First-principles data

Li2Zr2Pt2GaAl (P-4m2) | r2SCAN | gallium 4p occupation number per atom 2.8 | occupied Ga 4p band center relative to the valence band maximum -2.19 eV | aluminum 3p occupation number per atom 2.7 | occupied Al 3p band center relative to the valence band maximum -2.17 eV
Al5Si (Cm) | r2SCAN | aluminum 3p occupation number per atom 2.0 | aluminum 3p band centre (filled states only, Fermi level at zero) -4.80 eV | silicon 3p occupation number per atom 2.6 | silicon 3p band centre (filled states only, Fermi level at zero) -4.43 eV
ThB4O8 (C2/c) | r2SCAN | oxygen 2p occupation number per atom 4.8 | occupied O 2p band center relative to the valence band maximum -3.29 eV
triclinic Nb4Rh5Ir (P-1) | r2SCAN | niobium 4d occupation number per atom 4.1 | niobium 4d band centre (filled states only, Fermi level at zero) -2.84 eV | rhodium 4d occupation number per atom 8.2 | rhodium 4d band centre (filled states only, Fermi level at zero) -3.04 eV | iridium 5d occupation number per atom 7.9 | iridium 5d band centre (filled states only, Fermi level at zero) -3.47 eV